Computed values

| Crystal | Space group | Case | Method | Result |
|---|---|---|---|---|
| CaZnAs | C2/m, monoclinic | p-type carriers | HSE06 + spin-orbit coupling | maximum power factor per unit relaxation time (PF/τ) at 300 K 6.1 ×10¹⁰ W/(m K² s); maximum power factor per unit relaxation time (PF/τ) at 600 K 18 ×10¹⁰ W/(m K² s); maximum power factor per unit relaxation time (PF/τ) at 900 K 31 ×10¹⁰ W/(m K² s) |
| rhodium/Cd2SeTe (110) metal-semiconductor junction | - | - | DFT (r2SCAN) | interfacial energy σ 0.99 J m-2 |
| ZnIn2Bi | P4/mmm, tetragonal | - | r2SCAN+rVV10 | Zn 3d PDOS at E_F (states/eV/Zn atom) 0.005; In 5s PDOS at E_F (states/eV/In atom) 0.11; In 5p PDOS at E_F (states/eV/In atom) 0.28; Bi 6s PDOS at E_F (states/eV/Bi atom) 0.041; Bi 6p PDOS at E_F (states/eV/Bi atom) 0.41 |
| La2MgRhO6 | P21/c | - | DFT (r2SCAN) | ρ 6.76 g/cm³ |